First-principles data

Lu15ScZr16O56 (space group C2); r2SCAN meta-GGA; net magnetic moment: 0.00 μB/formula unit